Calculated properties

Within HSE06, CrH2F2 in C2/m is found to have a theoretical direct band gap of 4.73 eV.